| Formula | Method | Unit-cell volume [Å³] | Number of atoms in the cell |
|---|---|---|---|
| fcc Pt | GFN1-xTB (tight binding) | 69.21 | 4 |